Simulation summary

NiAuZn [P21/m] by r²SCAN → absorption cross section per unit volume of a small sphere in water from 400 to 700 nm 17 μm²/μm³, absorption cross section per unit volume of a small sphere in water from 700 to 1350 nm 5.1 μm²/μm³
Ag5In [C2/m, No. 12] by r²SCAN → absorption cross section per unit volume of a small sphere in water from 400 to 700 nm 25 μm²/μm³, absorption cross section per unit volume of a small sphere in water from 700 to 1350 nm 1.2 μm²/μm³